DFT results

| compound | symmetry | case | method | result | experiment |
|---|---|---|---|---|---|
| Y2ZnS4 | Pnma | F on S's site, site 4c at 0.07 0.25 0.74 | r2SCAN with HSE06 band edges | ε(+1/-1) − Ev 2.92 eV; Ec − ε(+1/-1) 0.46 eV | - |
| BiInS | C2/m, monoclinic | - | r2SCAN+rVV10 | stiffness coefficient c11 28.0 GPa; stiffness coefficient c12 12.9 GPa; stiffness coefficient c13 14.8 GPa; stiffness coefficient c22 69.2 GPa; stiffness coefficient c23 13.2 GPa; stiffness coefficient c33 19.6 GPa | - |
| cubic K₂Te(110) grown on cubic Rb₂SnCl₆(110) | - | - | r2SCAN+rVV10 | work of separation 0.18 J m-2; shortest interatomic distance across the interface 3.10 Å; interface dipole potential step ΔV -0.68 eV | - |
| NaInSe₂ | R-3m, rhombohedral | - | HSE06 | calculated smallest direct gap 2.11 eV; calculated fundamental gap including spin–orbit effects 1.80 eV | - |
| NdBrF₂ | R-3m, rhombohedral | - | r2SCAN+rVV10 | ΔHf -3.76 eV atom⁻¹ | - |
| BaAl₂TiO₆ | R32, rhombohedral | - | WC | calculated minimum direct band gap 1.814 eV | - |
| NaBiHgF₆ | P3, trigonal | - | r2SCAN shifted to the HSE06 gap | direct absorption onset at α = 1 μm⁻¹ 5.34 eV; calculated absorption onset relative to the band gap 0.61 eV; direct absorption onset at α = 10 μm⁻¹ 5.34 eV; α_direct at λ = 589 nm 0.00 per μm; ideal solar cell efficiency η (thickness L = 0.5 μm, direct absorption) 0.0 % | - |
| ceria (ceric oxide) | - | - | PBEsol | mass density 7.269 g/cm3; mean nearest-neighbour (NN) spacing 2.337 Å; lattice parameter a 5.398 Å; mean distance between the cerium site and the 8 closest atoms 2.337 Å | density 7.215 g/cm³ (fluorite, crystal density), a = 5.412 Å (Guinier X-ray powder diffraction) |